{"compound": "YScCr2B8", "space_group": "Pmc21", "method": "DFT (r2SCAN)", "elastic stiffness C11 [GPa]": 412, "elastic stiffness C12 [GPa]": 66.4, "elastic stiffness C13 [GPa]": 72.1, "elastic stiffness C22 [GPa]": 525, "elastic stiffness C23 [GPa]": 82.8, "elastic stiffness C33 [GPa]": 521}
{"compound": "HfZr2IrAu2Al3", "space_group": "Amm2", "method": "DFT (r2SCAN)", "E_form [eV per atom]": -0.85}
{"compound": "BaCaZnP2", "space_group": "Cmc21", "system": "evaluated at temperature T = 600 K", "method": "r2SCAN+rVV10", "frequency at which the normalised accumulated lattice thermal conductivity reaches 50% [cm⁻¹]": 42, "frequency at which the normalised accumulated lattice thermal conductivity reaches 90% [cm⁻¹]": 122}
{"compound": "ilmenite-type CuVO3", "space_group": "R-3", "method": "DFT (r2SCAN)", "elastic stiffness C11 [GPa]": 300, "elastic stiffness C12 [GPa]": 158, "elastic stiffness C13 [GPa]": 105, "elastic stiffness C33 [GPa]": 215, "elastic stiffness C44 [GPa]": 18.4, "elastic stiffness C14 [GPa]": 16.1}
{"compound": "LaRhC2 (001)", "space_group": "P41", "system": "Rh-terminated, with C beneath and, on the other side, La-terminated, with C beneath", "method": "DFT (r2SCAN)", "mean specific surface energy [J m-2]": 1.94, "mean surface stress (fxx + fyy)/2 (tension positive) [N/m]": 0.9}
{"compound": "La2Pt3AuGa4", "space_group": "P-4m2", "method": "DFT (r2SCAN)", "average Bader charge of La [e]": 1.67, "average Bader charge of Pt [e]": -1.38, "average Bader charge of Au [e]": -0.85, "average Bader charge of Ga [e]": 0.41}
{"compound": "α-Li3BO3", "method": "DFT (r2SCAN)", "average phonon frequency of the Li atoms [cm⁻¹]": 433, "average phonon frequency of the B atoms [cm⁻¹]": 900, "average phonon frequency of the O atoms [cm⁻¹]": 482}
{"compound": "SiTe", "space_group": "Cmc21", "method": "vdW-DF-cx", "net magnetic moment μ [Bohr magnetons per atom]": 0.00}
{"compound": "Na2AgF4", "space_group": "P21/c", "method": "DFT (r2SCAN)", "4d-projected electron count per Ag site in the occupied bands": 9.3, "VBM-referenced center of mass of the occupied Ag 4d partial DOS [eV]": -2.65, "2p-projected electron count per F site in the occupied bands": 5.7, "VBM-referenced center of mass of the occupied F 2p partial DOS [eV]": -2.79}
{"compound": "Ca2SnO4", "space_group": "Pbam", "system": "Al on Sn's site", "method": "r2SCAN with HSE06 band edges", "ε(+/2+) − Ev [eV]": 0.61, "Ec − ε(+/2+) [eV]": 3.89, "ε(0/+) − Ev [eV]": 0.89, "Ec − ε(0/+) [eV]": 3.61}
{"compound": "Y3Ru2In", "space_group": "P4/mmm", "system": "uniaxially strained by -1% along [100]", "method": "PBEsol+DMFT", "largest screened d-shell local moment in the paramagnetic phase [Bohr magnetons]": 0.000, "maximum instantaneous local moment of a d shell [Bohr magnetons]": 1.457, "quasiparticle mass enhancement 1/Z": 1.079}
{"compound": "Cs3H2F", "space_group": "Cmmm", "method": "hybrid DFT (HSE06)", "E_form [eV per atom]": -1.02}
{"compound": "C5H5ClIN", "space_group": "P21/m", "system": "-2.25% strain along [001], no Poisson relaxation", "method": "r2SCAN+D4", "remark": "doubtful", "electron effective mass [mₑ]": 2.65}
{"compound": "CaZrN2", "space_group": "R-3m", "system": "at 4 GPa", "method": "DFT (PBEsol)", "lowest zone-centre optic mode frequency (negative when imaginary) [cm⁻¹]": 158.9}
{"compound": "YCu2In5", "space_group": "Immm", "method": "DFT (r2SCAN)", "elastic stiffness C44 [GPa]": 36.6, "elastic stiffness C55 [GPa]": 26.2, "elastic stiffness C66 [GPa]": 25.8}
{"compound": "Nb2Se9", "space_group": "P-1", "method": "r2SCAN+rVV10", "rigidity modulus [GPa]": 11.9, "E-modulus [GPa]": 30.1, "Poisson's coefficient ν": 0.27, "ρ [g/cm³]": 5.21, "K [GPa]": 18.0, "universal anisotropy index A^U": 2.1}